| Formula | Space group | Theory | Remark | Result |
|---|---|---|---|---|
| SiGeSb₂Se₆ | R3 | PET-OMat-S+D3(BJ) (machine-learned potential) | - | cell volume V (hexagonal axes) 771.8 Å³; number of formula units Z 3 |
| In2TeSe | P3m1 | rev-vdW-DF2 | - | volume of the conventional unit cell 263.5 Å³; number of formula units Z 2; volume per atom 32.93 Å³ |
| InGa₄As₄Sb | Imm2 | r2SCAN | - | unit cell volume 500.8 Å³; number of formula units Z 2 |
| Al2Se2ClBr | Cm | r2SCAN+D3(BJ) | - | unit cell volume (12 atoms) 339.3 Å³ |
| TiIrRhIn | I-4m2 | LDA | - | volume of the unit cell 119.8 Å³; number of atoms in the cell 8 |
| Li2AgSb | Cmcm | PET-MAD-S 1.6 (machine-learned potential) | - | unit cell volume (16 atoms) 331.2 Å³ |
| NiAg | R-3m | PBEsol | - | unit-cell volume (hexagonal axes) 163.8 Å³; number of formula units Z 6 |
| Au | Fm-3m | rSCAN | - | unit cell volume (4 atoms) 70.22 Å³; volume per atom 17.56 Å³ |
| Rb₃Ag₄Cl₉ | R3̄m | r2SCAN+rVV10 | - | unit cell volume (hexagonal axes) 1259 Å³; number of formula units Z 3 |
| CuTaO₃ | Cmcm | MACE-MPA-0 (machine-learned potential) | - | cell volume (Z = 4) 336.4 Å³ |
| NbMo2 | I4/mmm | r2SCAN | - | unit cell volume 98.16 Å³; number of formula units Z 2 |
| YSn₃ | Fm3̄m | LDA | - | cell volume V 420.6 Å³; number of formula units Z 4; volume per atom 26.29 Å³ |
| IrSF | P3m1 | HSE06+D3 | - | volume of the unit cell (3 atoms) 47.31 Å³ |
| HfMnAuRh | F4̄3m | SOGGA11 | - | volume of the unit cell (Z = 4) 275.6 Å³ |
| RuP₄H₄ | I222 | r2SCAN | - | unit-cell volume 436.7 Å³; number of formula units Z 4; volume per atom 12.13 Å³ |
| MoSSe | P3m1 | GFN1-xTB (tight binding) | doubtful: it relaxed to a cell whose proportions differ from the given one's by over 8% | unit-cell volume 228.0 Å³; number of atoms in the cell 12; volume per atom 19.00 Å³ |